Within r2SCAN + spin-orbit coupling, cubic Cr4CuMnSe8 [F-43m, no. 216] is found to have a spin magnetisation of 0.64 T.
tetragonal MnNi6V [P4/mmm, no. 123] was studied in r2SCAN + spin-orbit coupling, where its spin magnetisation equals 0.69 T.